Computed values

* Hf2SiAs3 [No. 115]: r2SCAN+rVV10 cell volume 107.6 Å³, number of formula units Z 1